Calculated properties

* NaAlSiTeSe₂S in P1, No. 1: r²SCAN+rVV10 unit cell volume 190.6 Å³, number of atoms in the cell 7
* K₃NaIr₈Zn₄Ge₈ in P4mm, No. 99: r²SCAN+rVV10 unit cell volume 460.3 Å³, number of formula units Z 1
* Cd₃ZnTe₂Se₂ in C2, No. 5: rMS-RPBEl unit cell volume 492.9 Å³, number of atoms in the cell 16
* rhodium zinc germanide (Rh₃Zn₂Ge) in Cmmm, No. 65: r2SCAN unit cell volume 321.1 Å³, number of formula units Z 4
* scandium molybdenum tin nitride (ScMoSnN) in P6̄m2, No. 187: BEEF-vdW unit cell volume (8 atoms) 126.6 Å³
* zinc-blende gallium bismuthide in F4̄3m, No. 216: PBEsol unit cell volume 254.1 Å³, number of atoms in the cell 8
* CsCl-type LuPd: optB86b-vdW unit cell volume (Z = 1) 39.64 Å³, volume per atom 19.82 Å³
* SrGeAs2O8 in C2/m: r²SCAN+D3(BJ) unit cell volume 310.1 Å³, number of formula units Z 2
* copper platinum antimonide (CuPtSb) in F4̄3m, No. 216: LDA unit cell volume (12 atoms) 217.3 Å³
* NaBa2AlO4 in P213: r2SCAN unit cell volume 551.7 Å³, number of atoms in the cell 32
* BaTaO3 in Pn-3: r2SCAN unit cell volume 915.6 Å³, number of formula units Z 12
* intermetallic Hf₂Ni in I4/mcm, No. 140: LDA unit cell volume (12 atoms) 200.5 Å³, volume per atom 16.70 Å³
* intermetallic AcAuSn in F4̄3m, No. 216: r2SCAN unit cell volume (12 atoms) 368.3 Å³, volume per atom 30.69 Å³
* nickel trialuminide in P6̄m2, No. 187: PBEsol unit cell volume (4 atoms) 56.72 Å³
* CsKAgSbCl₆ in F4̄3m, No. 216: r²SCAN+rVV10 unit cell volume (40 atoms) 1176 Å³
* LaCoGa in Pnma: r2SCAN unit cell volume (12 atoms) 240.8 Å³
* 14H-silicon carbide: CHGNet 0.3.0 (machine-learned potential) unit cell volume 293.9 Å³, number of atoms in the cell 28
* GaAlNAs in P3m1, No. 156: PBEsol unit cell volume 65.78 Å³, number of atoms in the cell 4
* antifluorite sodium oxide: r2SCAN unit cell volume (Z = 4) 166.2 Å³
* Sr₂CaB₆O₁₂ in R3̄, No. 148: HSE06 unit cell volume (hexagonal axes, 63 atoms) 751.1 Å³
* intermetallic CaMg₃ in Fm3̄m, No. 225: r2SCAN unit cell volume 415.5 Å³, number of formula units Z 4
* CuFCl in F4̄3m, No. 216: PBE unit cell volume 177.4 Å³, number of atoms in the cell 12
* thallium hafnium fluoride (Tl₂HfF₆) in P3̄m1, No. 164: HSE06 unit cell volume 166.7 Å³, number of atoms in the cell 9
* Ba2Ga2Al2Se5S3 in P1: PET-OMAD-S+D3(BJ) (machine-learned potential) unit cell volume 357.5 Å³, number of atoms in the cell 14
* intermetallic CrPt₄ in I4/m, No. 87: HSEsol (remark: not the ground state) unit cell volume (Z = 2) 147.5 Å³, volume per atom 14.75 Å³
* Cd2LaTaN4 in I-4m2: MACE-MPA-0 (machine-learned potential) unit cell volume 229.2 Å³, number of formula units Z 2
* BaSrAt₄ in Pm, No. 6: r²SCAN+rVV10 unit cell volume 287.9 Å³, number of formula units Z 1
* lithium barium zirconium sulfide (Li₂Ba₂ZrS₅) in C2/m, No. 12: r2SCAN unit cell volume 469.7 Å³, number of atoms in the cell 20, volume per atom 23.48 Å³
* AlInGa2As4 in P-4m2: PBEsol unit cell volume 387.2 Å³, number of atoms in the cell 16
* MnCo3As4 in P2/m: r2SCAN unit cell volume (Z = 1) 116.8 Å³
* AuTe₂Cl in Cmcm, No. 63: r²SCAN+rVV10 unit cell volume (Z = 4) 426.9 Å³
* rhodium silver antimonide (Rh₃Ag₂Sb) in P3̄m1, No. 164: HSE06 unit cell volume (6 atoms) 93.91 Å³